Calculated properties

compound  space group  functional  result
PdCu2AgF8  C2/m  DFT (r2SCAN)  cell volume 307.9 Å³; number of atoms in the cell 24
InZn2Au2  I4/mmm  DFT (r2SCAN)  cell volume (Z = 2) 183.7 Å³